Computed values

ScCoNiSi2 (space group I-4m2) by r2SCAN with spin–orbit coupling → local orbital moment on Ni for spin quantisation along the c axis 0.011 μ_B, nickel orbital moment m_orb for S ∥ a 0.003 μ_B
HfCo4Ga (space group F-43m) by r2SCAN with spin–orbit coupling → hafnium orbital moment m_orb for S ∥ a -0.024 μ_B, cobalt orbital moment m_orb for S ∥ a 0.086 μ_B
AuCoLa2N (space group P4/mmm, #123) by r2SCAN with spin–orbit coupling → cobalt orbital moment m_orb for S ∥ a 0.087 μ_B
Cr2La3N6 (space group I4/mmm, #139) by r2SCAN with spin–orbit coupling → local orbital moment on Cr for spin quantisation along the c axis -0.024 μ_B, chromium orbital moment m_orb for S ∥ a -0.021 μ_B
Fe6CN (space group R-3, #148) by r2SCAN with spin–orbit coupling → local orbital moment on N for spin quantisation along the c axis -0.003 μ_B, nitrogen orbital moment m_orb for S ∥ a -0.003 μ_B
PtNi3 (space group P63/mmc, #194) by r2SCAN with spin–orbit coupling → local orbital moment on Pt for spin quantisation along the c axis 0.084 μ_B, platinum orbital moment m_orb for S ∥ a 0.086 μ_B
Co2CrTi3 (space group Cmmm, #65) by r2SCAN with spin–orbit coupling → local orbital moment on Co for spin quantisation along the c axis 0.042 μ_B, orbital moment μL of Co for b-axis magnetisation 0.041 μ_B
MnNa2KS4 (space group I-42m, #121) by r2SCAN with spin–orbit coupling → local orbital moment on Mn for spin quantisation along the c axis -0.006 μ_B, manganese orbital moment m_orb for S ∥ a -0.009 μ_B
Pt5NiV4 (space group P4/mmm, #123) by r2SCAN with spin–orbit coupling → local orbital moment on Ni for spin quantisation along the c axis 0.056 μ_B, nickel orbital moment m_orb for S ∥ a 0.053 μ_B
VNi15Sb4 (space group P4/mmm) by r2SCAN with spin–orbit coupling → local orbital moment on V for spin quantisation along the c axis -0.003 μ_B, vanadium orbital moment m_orb for S ∥ a 0.000 μ_B
Zr5CoSb3 (space group P63/mcm) by r2SCAN with spin–orbit coupling → local orbital moment on Co for spin quantisation along the c axis 0.062 μ_B, cobalt orbital moment m_orb for S ∥ a 0.055 μ_B
Zn2Pd9Co (space group P4/mmm, #123) by r2SCAN with spin–orbit coupling → local orbital moment on Co for spin quantisation along the c axis 0.086 μ_B
AuMn2Se4 (space group C2/m, #12) by r2SCAN with spin–orbit coupling → orbital moment μL of Au for b-axis magnetisation 0.024 μ_B
elpasolite GdKCs2Cl6 by r2SCAN with spin–orbit coupling → gadolinium orbital moment m_orb for S ∥ a 0.013 μ_B
PtNiFeTa (space group Pmmm, #47) by r2SCAN with spin–orbit coupling → orbital moment μL of Ta for b-axis magnetisation -0.013 μ_B, local orbital moment on Ta for spin quantisation along the c axis -0.029 μ_B, local orbital moment on Fe for spin quantisation along the c axis 0.077 μ_B
Mn7Zr4Ge6 (space group Im-3m, #229) by r2SCAN with spin–orbit coupling → zirconium orbital moment m_orb for S ∥ a -0.004 μ_B